First-principles data

Q: What does r²SCAN give for Sr3Zn2In3 (Cmcm, No. 63)?
A: The average volume per atom is 28.9 Å3/atom.

Task: estimate the r²SCAN result for rock-salt HfC (Fm-3m).
Answer: density of states N(E) averaged over approximately EF ± 0.2 eV 0.121 states/eV per atom, polarization-averaged intraband plasma energy 3.676 eV and mean ρ0 × λ over crystal directions 27.93 10⁻¹⁶ Ω m²

Q: What does r²SCAN give for CdZn4SeTe4 (R3m, No. 160)?
A: The average volume per atom is 28.6 Å3/atom.

Task: estimate the r2SCAN+rVV10 result for the ZrS (001)/Co2Si (100) interface.
Answer: work of separation (WoS) 3.67 J/m², smallest cross-interface atomic separation 2.23 Å and contact potential Vc -0.826 eV

Q: What does r2SCAN+U give for CuHg2TeO6 (C2/m, No. 12)?
A: The mean atoms-in-molecules (AIM) charge on Cu is 1.28 e, the mean atoms-in-molecules (AIM) charge on Hg is 1.13 e, the mean atoms-in-molecules (AIM) charge on Te is 3.37 e and the mean atoms-in-molecules (AIM) charge on O is -1.15 e.

Task: estimate the r²SCAN result for Pd6GaGe (I-42m, No. 121).
Answer: ε1 at 633 nm -4.6 and absorptive part ε2 of the complex permittivity for 633 nm light 25

Q: What does r²SCAN give for the (110) surface of β-PbO2 (P42/mnm) (ending in O over Pb2O2)?
A: The O surface-atom displacement along the outward normal, referenced to the slab center is 0.09 Å.

Q: What does r²SCAN give for YRh5InAs2 (P4/mmm)?
A: The unscreened Drude plasma frequency ħω_p is 3.20 eV, the lowest unscreened intraband plasma energy over electric-field directions is 2.79 eV, the lowest-energy plasmon is 13.54 eV, the quasi-static Q_LSPR (−ε1/ε2) at 633 nm is 0.28, the percentage of solar radiation absorbed by an opaque slab is 38 % and the visible light transmittance of a 10 nm film is 21 %.

Q: What does PBEsol give for Zr3SiN (Cmcm, No. 63) (remark: without LO-TO splitting)?
A: The ω_max(Γ) is 565 cm^-1.

Q: What does HSE06 give for La4Ag3AuTe8 (P1, No. 1) (temperature: 300)?
A: The κL,c (300 K, BTE, HSE06) is 0.39 W/mK.

Q: What does r2SCAN+rVV10 with HSE06 band edges give for the BaF2 (110)/LiI (100) heterojunction?
A: The VBM of BaF2 relative to LiI is -5.01 eV and the CBM of BaF2 relative to LiI is -1.14 eV.

Task: estimate the HSE06+D3(BJ) result for ZrTiSe4 (P2/m).
Answer: lowest zone-centre optic mode frequency (negative when imaginary) 38.59 cm^-1

Q: What does r²SCAN give for Hf2FePdSb2 (I-42d, No. 122)?
A: The mn* parallel to the (001) plane is 0.99 m_e and the electron effective mass along c is 1.4 m_e.

Q: What does r2SCAN+rVV10 give for K4U3ZrSe8 (R-3m, No. 166)?
A: The magnetization M is 0.00 μB/atom.

Task: estimate the mBJ result for HfGeO4 (I4_1/amd, No. 141).
Answer: theoretical lowest direct band-gap energy E_dir 6.279 eV

Task: estimate the r²SCAN result for Zr2Ru3Sb2 (R3m) (at 300 K).
Answer: cubic-to-harmonic force ratio in percent at classical thermal displacements 12, 100 × τ_4ph⁻¹/τ_total⁻¹ for heat-carrying modes 5 and tunnelling contribution as a percentage of thermal conductivity 1